Simulation summary

| formula | symmetry | theory | σ_abs/V for a small spherical nanoparticle in water at λ = 400–700 nm [μm²/μm³] | σ_abs/V for a small spherical nanoparticle in water at λ = 700–1350 nm [μm²/μm³] |
|---|---|---|---|---|
| tetragonal Sc₄Ru₃Ir | #139 | DFT-r2SCAN | 15 | 10 |
| orthorhombic LaAuGa₂ | #63 | DFT-r2SCAN | 13 | 3.8 |
| tetragonal NdMnGe | #129 | DFT-r2SCAN | 14 | 3.7 |
| orthorhombic La₂RhSn₄ | #38 | DFT-r2SCAN | 15 | 6.4 |
| tetragonal NbNiRhZn | #119 | DFT-r2SCAN | 9.4 | 3.5 |
| tetragonal Sr₂Pd₃ZnSn₄ | #115 | DFT-r2SCAN | 30 | 5.8 |
| hexagonal MgHf₄InN₂ | #187 | DFT-r2SCAN | 16 | 5.8 |
| orthorhombic SrPd₅Bi₂ | #71 | DFT-r2SCAN | 24 | 6.1 |
| ScZn2In | Cmcm | DFT-r2SCAN | 16 | 4.8 |
| tetragonal LaMg₄Ga₂ | #136 | DFT-r2SCAN | 16 | 4.0 |
| orthorhombic ScHfIr | #62 | DFT-r2SCAN | 13 | 6.2 |
| cubic PtGaAl | #216 | DFT-r2SCAN | 40 | 1.5 |
| chalcopyrite TlCuS2 | I-42d | DFT-r2SCAN | 19 | 7.0 |
| tetragonal NbPt₄Be₃ | #123 | DFT-r2SCAN | 14 | 4.6 |
| Gd2RuAl3 | P63/mmc | DFT-r2SCAN | 14 | 4.3 |
| tetragonal SrPdIn₅ | #123 | DFT-r2SCAN | 14 | 3.1 |
| monoclinic Hf₄Ni₂SbAs | #6 | DFT-r2SCAN | 14 | 7.1 |
| orthorhombic La₂Y₃Ag₃ | #71 | DFT-r2SCAN | 26 | 5.3 |
| cubic CaAg₄In | #216 | DFT-r2SCAN | 20 | 4.8 |
| tetragonal Ta₄W₃Cr | #123 | DFT-r2SCAN | 13 | 5.2 |
| orthorhombic Co₃As | #63 | DFT-r2SCAN | 16 | 4.0 |
| orthorhombic Zr₈Ni₃Au | #21 | DFT-r2SCAN | 16 | 3.8 |
| Pd2AgGa8 | C2/m | DFT-r2SCAN | 9.0 | 2.7 |
| LaPdGa11 | C2/m | DFT-r2SCAN | 7.1 | 1.9 |
| cubic Pd₅Cu₅B₂ | #216 | DFT-r2SCAN | 16 | 4.1 |
| orthorhombic TaNbSi | #69 | DFT-r2SCAN | 11 | 5.0 |
| hexagonal Hf₆ZnSb₂ | #189 | DFT-r2SCAN | 14 | 4.3 |
| tetragonal Ti₅MoRh₄ | #123 | DFT-r2SCAN | 11 | 4.7 |
| hexagonal Ba₄SrAl₅Sn | #187 | DFT-r2SCAN | 16 | 4.7 |
| La2PtSe | P63/mmc | r2SCAN+rVV10 | 12 | 13 |
| AuIn8Sn2 | C2/m | DFT-r2SCAN | 5.8 | 1.6 |
| tetragonal Y₂Ir₃CuAl₄ | #115 | DFT-r2SCAN | 18 | 5.4 |